Calculated properties

NiDy2BaO5 [Immm, #71]
functional: DFT-r2SCAN
mean surface energy of the equilibrium shape: 1.18 J/m²
flatness of the equilibrium shape: 1
formation energy of a 5 nm particle: -2.958 eV per atom